DFT results

- alpha-quartz SiO2 (P3221), substitutional C on the Si site complexed with substitutional C on the Si site (C_Si–C_Si): HSE06 hybrid DFT (remark: C_Si–C_Si(0) may not be converged) binding energy (positive if they attract) (C_Si(0) + C_Si(0) → C_Si–C_Si(0)) -0.57 eV
- ferroelectric orthorhombic HfO2, substitutional Si on the Hf site complexed with substitutional Y on the Hf site (Si_Hf–Y_Hf): HSE06 hybrid DFT binding energy (positive if they attract) (Fermi level at mid-gap) 0.35 eV, binding energy (positive if they attract) (Fermi level at the conduction band's bottom) -0.08 eV, binding energy (positive if they attract) (between neutral defects) 0.81 eV
- InGaZnO4 (P2/m), substitutional Al on the Zn site complexed with the In vacancy (Al_Zn–V_In), ordered alloy structure: HSE06 hybrid DFT (remark: Al_Zn–v_In(+1) can rearrange into a lower defect; the host may rearrange around Al_Zn–v_In(+1); Al_Zn–v_In can rearrange into a lower defect; the host may rearrange around v_In(0)) binding energy (positive if they attract) (Fermi level at the valence band's top) 0.22 eV
- alpha-Al2O3 (R-3c), substitutional Ti on the Al site complexed with substitutional Zn on the Al site (Ti_Al–Zn_Al): r2SCAN meta-GGA binding energy (positive if they attract) (Ti_Al(+1) + Zn_Al(+1) → Ti_Al–Zn_Al(+2)) -0.30 eV, binding energy (positive if they attract) (Ti_Al(+1) + Zn_Al(0) → Ti_Al–Zn_Al(+1)) 0.14 eV, binding energy (positive if they attract) (Ti_Al(+1) + Zn_Al(-1) → Ti_Al–Zn_Al(0)) 0.70 eV, binding energy (positive if they attract) (Ti_Al(0) + Zn_Al(-1) → Ti_Al–Zn_Al(-1)) 0.15 eV, binding energy (positive if they attract) (Ti_Al(-1) + Zn_Al(-1) → Ti_Al–Zn_Al(-2)) -0.44 eV